Calculated properties

BaSi (space group Cmcm, #63)
functional: r2SCAN meta-GGA
resistivity ρ at 300 K: 70 uOhm cm

LaYPtGe (space group Amm2)
functional: DFT (PBEsol)
resistivity ρ at 300 K: 48 uOhm cm